r2SCAN+U run on Y2Cu2O5 (#33) finished: mass per unit volume = 5.42 g/cm³, energy above the lowest-energy combination of other phases = 20 meV per atom